According to r²SCAN, Sn5As4P (I4/mmm) has a real part of the dielectric function at 633 nm of -10 and an Im(ε) at 633 nm of 55.
Measurements on LuTaO4 (phase not stated) find a density of 9.75 g/cm³. According to r²SCANh, M'-LuTaO4 (non-spin-polarized) has a computed smallest direct gap of 5.92 eV and a density of 9.81 g cm⁻³.
At the r²SCAN+rVV10 level, RbLaS2 (R-3m) shows a principal component of the electric field gradient at the rubidium site of -4.56 ×10²¹ V/m², a η_Q(Rb) of 0.00, an unsigned quadrupole coupling constant (QCC) of Rb of 14.7 MHz, a highest nuclear quadrupole resonance frequency of rubidium of 7.36 MHz, a principal component of the electric field gradient at the lanthanum site of 6.26 ×10²¹ V/m² and a η_Q(La) of 0.00.
At the r²SCAN level, W3Rh5 (Amm2) shows a nearest-neighbour bond length d(W–Rh) of 2.69 angstrom.
According to r²SCAN+rVV10, C6H8CaN2O8S2 (P-1) has an elastic constant C44 of 29.1 GPa, an elastic constant C55 of 10.6 GPa, an elastic constant C66 of 8.5 GPa, an elastic constant C14 of 5.6 GPa, an elastic constant C15 of 2.2 GPa and an elastic constant C16 of 1.0 GPa.
At the GGA-PBEsol level, Fe4Al3Ge (P4/mmm) shows a lattice parameter a of 2.846 angstrom, a c of 11.32 angstrom, a density of 6.825 g cm⁻³ and a mean nearest-neighbor separation of 2.446 angstrom.
According to r²SCAN+rVV10, Cs3AsS4 (Pnma) has a formation energy relative to the convex hull of 0.0 meV atom⁻¹, an energy of cohesion of 3.32 eV per atom and a density of 3.68 g cm⁻³.
At the PBEsol+DMFT at 600 K with a fixed double counting, paramagnetic level, Dy3FeSi2 (Pnma) (remark: 4f levels left out; 4f moments left out) shows a paramagnetic DMFT band gap of 0.0 eV, a DMFT mass enhancement of 1.42, a Sommerfeld coefficient γ per formula unit from DMFT of 26.4 mJ/(mol K²), an equal-time local moment from DMFT of 1.972 μ_B and a long-lived local magnetic moment (DMFT) of 0.88 μ_B.